BaFeGaAl2 in P4/mmm by DFT-r2SCAN => bulk modulus K 59 GPa
Pt6AgSb in Fm-3m by PET-OMat-S (machine-learned potential) => minimum optical phonon frequency ω_min at the Γ point (imaginary modes negative) 17.78 cm⁻¹
La3Mg2Sb3O14 in R-3m by DFT-r2SCAN => n(La 5d) per atom summed over filled states 1.1, mean energy of the filled lanthanum 5d states measured from the valence band edge -1.86 eV, n(La 4f) per atom summed over filled states 0.2, mean energy of the filled lanthanum 4f states measured from the valence band edge -0.87 eV, n(Sb 5s) per atom summed over filled states 0.7, mean energy of the filled antimony 5s states measured from the valence band edge -7.49 eV
Na3SbO4 in P2/c, (010) surface, ending in Na over Na and 2 O by DFT-r2SCAN => occupied surface-state energy referenced to the valence band top 0.39 eV, mean in-plane tensile surface stress 0.1 N/m
CdPd3O4 in Pm-3n by DFT-r2SCAN => shear modulus μ 47.0 GPa, tensile modulus 130 GPa, Poisson ratio 0.39, density 8.62 g/cm^3, B 193 GPa, universal anisotropy index (5G_V/G_R + K_V/K_R − 6) 0.54
Fr(O2)4 in Immm by DFT-r2SCAN => average atomic basin volume of francium from Bader analysis 40.1 Å³, average atomic basin volume of oxygen from Bader analysis 13.8 Å³
PtGaSn in F-43m by DFT-r2SCAN => D(E_F) with spin-orbit interaction 0.29 per eV per atom
KInBa2Br6 in R3 by DFT-r2SCAN => electron effective mass m* 1.26 m₀
V5W11 in P4/mmm by DFT-r2SCAN => 3d-projected local density of states at the Fermi level per eV per vanadium atom 0.43, 5d-projected local density of states at the Fermi level per eV per tungsten atom 0.27
MoS2/WSTe vdW heterojunction by HSE06 with r2SCAN's spin-orbit shift => calculated band gap E_g of the bottom layer 1.65 eV, calculated band gap E_g of the top layer 2.07 eV
Pt in Im-3m by DFT-r2SCAN => intraband plasma frequency 9.75 eV, root-mean-square Fermi velocity 8.04 ×10⁵ m/s, ρλ 4.40 ×10⁻¹⁶ Ω m²; vs observed: Pt (Fm-3m): plasma energy 5.1 eV
Mn2Te3 in P63/mcm by DFT-r2SCAN => magnetic moment 1.60 μ_B/atom